Computed values

r²SCAN with spin–orbit coupling predicts that p-type conduction in C5H4Cl2Cu3N3 (P21/m) (remark: The undoped crystal's own electrons and holes change the coefficient by 10 μV/K or more up to 10¹⁸ per cm³ at 600 K and up to 10²⁰ at 900 K, and the second set's often at heavier doping and lower temperature too. Those values, of which some even have their sign reversed, hang on the gap, and on giving electrons and holes the same relaxation time. r2SCAN usually makes a gap too narrow. HSE06 gives these bands a gap of 2.11 eV; The holes are so heavy that they may hop rather than move in bands, which the calculation assumes) has a maximum S²σ/τ at 300 K of 4.9 ×10¹⁰ W/(m K² s), a maximum S²σ/τ at 600 K of 3.4 ×10¹⁰ W/(m K² s) and a maximum S²σ/τ at 900 K of 3.0 ×10¹⁰ W/(m K² s).
HSE06 with spin–orbit coupling predicts that p-type conduction in AlLiNa2P2 (Cmce) has a maximum S²σ/τ at 300 K of 27 ×10¹⁰ W/(m K² s), a maximum S²σ/τ at 600 K of 51 ×10¹⁰ W/(m K² s) and a maximum S²σ/τ at 900 K of 63 ×10¹⁰ W/(m K² s).
r²SCAN with spin–orbit coupling predicts that p-type conduction in Cl4Cs6O (R-3c) (remark: The holes are so heavy that they may hop rather than move in bands, which the calculation assumes) has a maximum S²σ/τ at 300 K of 3.6 ×10¹⁰ W/(m K² s), a maximum S²σ/τ at 600 K of 2.1 ×10¹⁰ W/(m K² s) and a maximum S²σ/τ at 900 K of 1.4 ×10¹⁰ W/(m K² s).
HSE06 with spin–orbit coupling predicts that holes in BaTa6O16 (Amm2) has a maximum S²σ/τ at 300 K of 6.9 ×10¹⁰ W/(m K² s), a maximum S²σ/τ at 600 K of 13 ×10¹⁰ W/(m K² s) and a maximum S²σ/τ at 900 K of 22 ×10¹⁰ W/(m K² s).
HSE06 with spin–orbit coupling predicts that n-type conduction in GeO8SrV2 (C2/c) has a maximum S²σ/τ at 300 K of 16 ×10¹⁰ W/(m K² s), a maximum S²σ/τ at 600 K of 25 ×10¹⁰ W/(m K² s) and a maximum S²σ/τ at 900 K of 26 ×10¹⁰ W/(m K² s).
HSE06 with spin–orbit coupling predicts that p-type conduction in Co2Sb2ScTa (Pmn21) has a maximum S²σ/τ at 300 K of 9.1 ×10¹⁰ W/(m K² s), a maximum S²σ/τ at 600 K of 27 ×10¹⁰ W/(m K² s) and a maximum S²σ/τ at 900 K of 43 ×10¹⁰ W/(m K² s).
HSE06 with spin–orbit coupling predicts that electrons in Ba3Te4O11 (P-1) has a maximum S²σ/τ at 300 K of 5.2 ×10¹⁰ W/(m K² s), a maximum S²σ/τ at 600 K of 5.1 ×10¹⁰ W/(m K² s) and a maximum S²σ/τ at 900 K of 4.8 ×10¹⁰ W/(m K² s).
HSE06 with spin–orbit coupling gives electrons in Ag2HgSiTe3Se (Cm) a maximum PF/τ at 300 K with a Seebeck coefficient of at least 100 μV/K in magnitude of 3.9 ×10¹⁰ W/(m K² s) and a maximum PF/τ at 600 K with a Seebeck coefficient of at least 100 μV/K in magnitude of 22 ×10¹⁰ W/(m K² s).
HSE06 with spin–orbit coupling gives n-type conduction in Cu2Se3Si (Cmc21) a maximum S²σ/τ at 300 K of 12 ×10¹⁰ W/(m K² s), a maximum S²σ/τ at 600 K of 31 ×10¹⁰ W/(m K² s) and a maximum S²σ/τ at 900 K of 46 ×10¹⁰ W/(m K² s).
r²SCAN with spin–orbit coupling predicts that p-type conduction in SrCl2·2H2O (C2/c) has a maximum S²σ/τ at 300 K of 11 ×10¹⁰ W/(m K² s), a maximum S²σ/τ at 600 K of 18 ×10¹⁰ W/(m K² s) and a maximum S²σ/τ at 900 K of 20 ×10¹⁰ W/(m K² s).
r²SCAN with spin–orbit coupling predicts that p-type conduction in Al3BC (P63/mmc) (remark: The undoped crystal's own electrons and holes change the coefficient by 10 μV/K or more up to 10¹⁸ per cm³ at 600 K and up to 10¹⁹ at 900 K, and the second set's often at heavier doping and lower temperature too. Those values hang on the gap, and on giving electrons and holes the same relaxation time. r2SCAN usually makes a gap too narrow. HSE06 gives these bands a gap of 0.99 eV) has a maximum S²σ/τ at 300 K of 13 ×10¹⁰ W/(m K² s), a maximum S²σ/τ at 600 K of 35 ×10¹⁰ W/(m K² s) and a maximum S²σ/τ at 900 K of 57 ×10¹⁰ W/(m K² s).
r²SCAN with spin–orbit coupling predicts that p-type conduction in Hg2MgSe3 (Imm2) (remark: The undoped crystal's own electrons and holes change the coefficient by 10 μV/K or more up to 10¹⁸ per cm³ at 600 K and up to 10¹⁹ at 900 K, and the second set's often at heavier doping and lower temperature too. Those values, of which some even have their sign reversed, hang on the gap, and on giving electrons and holes the same relaxation time. r2SCAN usually makes a gap too narrow. HSE06 gives these bands a gap of 0.88 eV) has a maximum S²σ/τ at 300 K of 8.3 ×10¹⁰ W/(m K² s), a maximum S²σ/τ at 600 K of 28 ×10¹⁰ W/(m K² s) and a maximum S²σ/τ at 900 K of 52 ×10¹⁰ W/(m K² s).